{"formula": "Sr5LaN4 (strontium lanthanum nitride)", "sg": "C2/m, #12", "xc": "PET-MAD-S 1.6 (machine-learned potential)", "cell volume [Å³]": 475.7, "number of atoms in the cell": 20}
{"formula": "Cu4AsTe3", "sg": "Cmm2, #35", "xc": "PBEsol", "conventional cell volume [Å³]": 328.3, "number of atoms in the cell": 16, "volume per atom [Å³]": 20.52}
{"formula": "VWN2 (vanadium tungsten nitride)", "sg": "P6_3/mmc, #194", "xc": "PBE", "cell volume V [Å³]": 75.34, "number of formula units Z": 2}
{"formula": "Hf2SiGe", "sg": "Pmn2_1, #31", "xc": "SCAN+rVV10", "conventional cell volume (8 atoms) [Å³]": 136.9}
{"formula": "VCr2Ta3C6 (vanadium chromium tantalum carbide)", "sg": "P3, #143", "xc": "PET-OMat-S (machine-learned potential)", "unit cell volume [Å³]": 128.7, "number of atoms in the cell": 12}
{"formula": "TiPd7 intermetallic", "sg": "I4/mmm, #139", "xc": "PBEsol", "unit cell volume (16 atoms) [Å³]": 232.2}
{"formula": "BaNd2ZnO5 (barium neodymium zinc oxide)", "sg": "I4/mcm, #140", "xc": "r2SCAN+D3", "unit cell volume (Z = 4) [Å³]": 524.5}
{"formula": "Zr2Ga intermetallic", "sg": "I4/mcm, #140", "xc": "r2SCAN+rVV10", "volume of the unit cell [Å³]": 242.0, "number of formula units Z": 4}
{"formula": "GaIn3P3As", "sg": "Amm2, #38", "xc": "SevenNet-0 (machine-learned potential)", "unit-cell volume [Å³]": 410.3, "number of formula units Z": 2}
{"formula": "Ni3PdGe2Si2", "sg": "Pm, #6", "xc": "PET-OMat-S (machine-learned potential)", "conventional cell volume (8 atoms) [Å³]": 109.0, "volume per atom [Å³]": 13.63}
{"formula": "AlGa2PAs2", "sg": "I-4m2, #119", "xc": "PBEsol", "cell volume V (12 atoms) [Å³]": 262.4}
{"formula": "Ti2Se (titanium selenide)", "sg": "P6_3/mmc, #194", "xc": "PBEsol", "unit cell volume (6 atoms) [Å³]": 101.7, "volume per atom [Å³]": 16.94}